Computed values

CuZnSe$_{2}$O$_{6}$ (P2$_{1}$/c) | r2SCAN + spin-orbit coupling | spin part of the magnetisation 0.10 T
AgMgCaGe$_{2}$ (I$\bar{4}$m2) | r2SCAN | DOS at the Fermi level 0.19 per eV per atom